Simulation summary

With r2SCAN, we obtain for rhombohedral MoV7 [R-3m] (remark: metallic, and in good metals electrons carry most of the heat) a bulk modulus divided by modulus of rigidity of 5.49, a P-wave velocity VP of 5.47 km/s, a transverse elastic wave velocity vt of 2.09 km/s, an average speed of sound of 2.37 km/s, a Debye temperature θD of 296 K and a κph,min of 0.94 W/mK. Calculations on tetragonal As4Cu3PdSr2 [P-4m2] with r2SCAN (remark: metallic, and in good metals electrons carry most of the heat) yield a bulk modulus divided by modulus of rigidity of 2.46, a P-wave velocity VP of 4.41 km/s, a transverse elastic wave velocity vt of 2.27 km/s, an average speed of sound of 2.54 km/s, a Debye temperature θD of 283 K and a κph,min of 0.70 W/mK. With r2SCAN, we obtain for Mg5Au4Bi [P4/mmm] (remark: metallic, and in good metals electrons carry most of the heat) a bulk modulus divided by modulus of rigidity of 5.54, a P-wave velocity VP of 3.09 km/s, a transverse elastic wave velocity vt of 1.18 km/s, an average speed of sound of 1.34 km/s, a Debye temperature θD of 148 K and a κph,min of 0.42 W/mK. Calculations on cubic HfMn4Mo [F-43m] with r2SCAN (remark: metallic, and in good metals electrons carry most of the heat) yield a bulk modulus divided by modulus of rigidity of 1.32, a P-wave velocity VP of 4.90 km/s, a transverse elastic wave velocity vt of 3.01 km/s, an average speed of sound of 3.32 km/s, a Debye temperature θD of 402 K and a κph,min of 1.0 W/mK. Calculations on rhombohedral Rh3Se8 [R-3] with r2SCAN (remark: metallic, and in good metals electrons carry most of the heat) yield a bulk modulus divided by modulus of rigidity of 1.62, a P-wave velocity VP of 4.72 km/s, a transverse elastic wave velocity vt of 2.75 km/s, an average speed of sound of 3.05 km/s, a Debye temperature θD of 335 K and a κph,min of 0.78 W/mK. Calculations on monoclinic AuCoTe4 [P2/m] with r2SCAN+rVV10 (remark: metallic, and in good metals electrons carry most of the heat) yield a bulk modulus divided by modulus of rigidity of 1.32, a P-wave velocity VP of 3.13 km/s, a transverse elastic wave velocity vt of 1.92 km/s, an average speed of sound of 2.12 km/s, a Debye temperature θD of 215 K and a κph,min of 0.45 W/mK. With r2SCAN, we obtain for triclinic Cu11O24Y6 [P-1] a bulk modulus divided by modulus of rigidity of 2.46, a P-wave velocity VP of 6.38 km/s, a transverse elastic wave velocity vt of 3.27 km/s, an average speed of sound of 3.67 km/s, a Debye temperature θD of 490 K and a κph,min of 1.4 W/mK. Calculations on CrFe2 [P-3m1] with r2SCAN (remark: metallic, and in good metals electrons carry most of the heat) yield a bulk modulus divided by modulus of rigidity of 1.94, a P-wave velocity VP of 6.39 km/s, a transverse elastic wave velocity vt of 3.53 km/s, an average speed of sound of 3.94 km/s, a Debye temperature θD of 520 K and a κph,min of 1.5 W/mK. Calculations on rhombohedral F3LiPb [R3c] with r2SCAN yield a bulk modulus divided by modulus of rigidity of 1.62, a P-wave velocity VP of 3.23 km/s, a transverse elastic wave velocity vt of 1.88 km/s, an average speed of sound of 2.09 km/s, a Debye temperature θD of 269 K and a κph,min of 0.73 W/mK. Calculations on La2MgO2Se2 [P-4m2] with r2SCAN yield a bulk modulus divided by modulus of rigidity of 1.82, a P-wave velocity VP of 4.71 km/s, a transverse elastic wave velocity vt of 2.65 km/s, an average speed of sound of 2.95 km/s, a Debye temperature θD of 314 K and a κph,min of 0.71 W/mK. With r2SCAN, we obtain for Ni9ZnSn2 [P4/mmm] (remark: metallic, and in good metals electrons carry most of the heat) a bulk modulus divided by modulus of rigidity of 2.23, a P-wave velocity VP of 5.60 km/s, a transverse elastic wave velocity vt of 2.97 km/s, an average speed of sound of 3.32 km/s, a Debye temperature θD of 431 K and a κph,min of 1.2 W/mK. Calculations on CaZnPF [P4/nmm] with r2SCAN yield a bulk modulus divided by modulus of rigidity of 1.87, a P-wave velocity VP of 5.57 km/s, a transverse elastic wave velocity vt of 3.12 km/s, an average speed of sound of 3.47 km/s, a Debye temperature θD of 407 K and a κph,min of 1.0 W/mK. With r2SCAN, we obtain for trigonal Ir2NiSc3 [P-3m1] (remark: metallic, and in good metals electrons carry most of the heat) a bulk modulus divided by modulus of rigidity of 2.72, a P-wave velocity VP of 4.84 km/s, a transverse elastic wave velocity vt of 2.40 km/s, an average speed of sound of 2.70 km/s, a Debye temperature θD of 317 K and a κph,min of 0.83 W/mK. Calculations on tetragonal Mg3NbPt4 [P4/mmm] with r2SCAN (remark: metallic, and in good metals electrons carry most of the heat) yield a bulk modulus divided by modulus of rigidity of 2.07, a P-wave velocity VP of 4.51 km/s, a transverse elastic wave velocity vt of 2.45 km/s, an average speed of sound of 2.73 km/s, a Debye temperature θD of 325 K and a κph,min of 0.84 W/mK. Calculations on tetragonal Cs3PaSe8 [I-42m] with r2SCAN+rVV10 yield a bulk modulus divided by modulus of rigidity of 2.08, a P-wave velocity VP of 2.50 km/s, a transverse elastic wave velocity vt of 1.35 km/s, an average speed of sound of 1.51 km/s, a Debye temperature θD of 137 K and a κph,min of 0.27 W/mK. With r2SCAN, we obtain for tetragonal PtRhZnZr [I-4m2] (remark: metallic, and in good metals electrons carry most of the heat) a bulk modulus divided by modulus of rigidity of 2.73, a P-wave velocity VP of 4.89 km/s, a transverse elastic wave velocity vt of 2.43 km/s, an average speed of sound of 2.72 km/s, a Debye temperature θD of 323 K and a κph,min of 0.86 W/mK.